Calculated properties

compound, space group, method, remark, result
La2PdAg, P21/m, DFT-r2SCAN, "metallic, and in good metals electrons carry most of the heat", "ratio of bulk modulus to shear modulus 5.04; P-wave velocity VP 3.16 km/s; vt 1.25 km/s; Debye velocity 1.42 km/s; ΘD 140 K; κL,min 0.35 W m⁻¹ K⁻¹"
spinel LiGaCr4O8, -, r2SCAN+U, -, max. atomic moment 2.39 μ_B; magnetization 0.00 T; magnetic energy difference ΔE = E_other − EFM (lowest-energy other order) -38 meV per magnetic atom
Rb3CaCe2S6 (rubidium calcium cerium sulfide), C2/m, r2SCAN+rVV10, -, mean Bader charge on rubidium atoms 0.80 e; mean Bader charge on calcium atoms 1.53 e; mean Bader charge on cerium atoms 1.96 e; mean Bader charge on sulfur atoms -1.31 e
Al2Ge2TeO10, P42/mnm, r2SCAN+rVV10, -, shear modulus 149 GPa; modulus of elasticity 371 GPa
TaRh4Zn3 intermetallic, P4/mmm, DFT-r2SCAN, -, NN Rh–Zn separation 2.61 Å; NN Ta–Rh separation 2.63 Å
Ni2CuIn intermetallic, P4/mmm, DFT-r2SCAN, -, (ρλ)_c 10.51 10⁻¹⁶ Ω m²; relative total energy (I4/mmm phase taken as zero) 11.11 meV/atom
Sr2In3Ga, Cm, DFT-r2SCAN, -, interband contribution to ε2 at 3 eV 15; interband contribution to ε2 at 5 eV 3.7
HfMn5Al7 intermetallic, Imm2, DFT-r2SCAN, -, electric field gradient (EFG) Vzz at hafnium nuclei 3.34 ×10²¹ V/m²; Hf-site field-gradient asymmetry parameter 0.55; magnitude of e²qQ/h at the Hf site 272 MHz; highest-frequency Hf NQR line 56.5 MHz